1. monoclinic CdGeK₂S₄ (C2, monoclinic): GGA-PBEsol static dielectric constant ε0 11